First-principles data

When ordered Sn₀.₅Ge₀.₂₅Si₀.₂₅N (space group Pmc2₁, orthorhombic) is calculated with DFT-LDA, the unit cell volume is 206.2 Å³, the number of atoms in the cell is 16 and the volume per atom is 12.88 Å³.

When coesite (SiO2) (space group C2/c) is calculated with Vashishta (force field), the unit-cell volume is 566.6 Å³, the number of atoms in the cell is 48 and the volume per atom is 11.80 Å³.

We ran PET-OMAD-S (machine-learned potential) on In4 P1 Te3 (space group Pm3̄m, cubic) and found that its unit cell volume (8 atoms) is 215.6 Å³.

When Al1 C8 Co2 Fe1 Mn4 (space group C2, monoclinic) is calculated with DFT (PBEsol), the volume of the conventional unit cell (32 atoms) is 312.7 Å³.

When SrNbWO6 (space group P-1) is calculated with DFT (r2SCAN), the cell volume V (Z = 4) is 468.0 Å³.

We ran MACE-MPA-0 (machine-learned potential) on Hf3 Nb1 O8 (space group Cmmm, orthorhombic) and found that its volume of the unit cell is 259.5 Å³ and its number of atoms in the cell is 24.

When C30H36S4 (space group P-1) is calculated with r²SCAN+rVV10, the conventional cell volume is 644.0 Å³ and the number of atoms in the cell is 70.

We ran DFT (r2SCAN) on Ca1 Co4 Ga4 Sr1 (space group F222, orthorhombic) and found that its unit cell volume is 702.9 Å³ and its number of formula units Z is 4.

When Ba1 Ni2 Si1 (space group Pmmn, orthorhombic) is calculated with optB88-vdW, the unit cell volume is 158.8 Å³ and the number of atoms in the cell is 8.

When Ba2 I1 O6 Tl1 (space group R3̄, rhombohedral) is calculated with MACE-MPA-0 (machine-learned potential), the conventional cell volume (hexagonal axes) is 543.0 Å³, the number of formula units Z is 3 and the volume per atom is 18.10 Å³.

When B3 C1 Zr4 (space group Pm3̄m, cubic) is calculated with PET-OMAD-S (machine-learned potential), the volume of the conventional unit cell (8 atoms) is 111.0 Å³.

When B3 Mo1 Ni1 W2 (space group Cmcm, orthorhombic) is calculated with DFT (r2SCAN), the cell volume is 287.0 Å³, the number of formula units Z is 4 and the volume per atom is 10.25 Å³.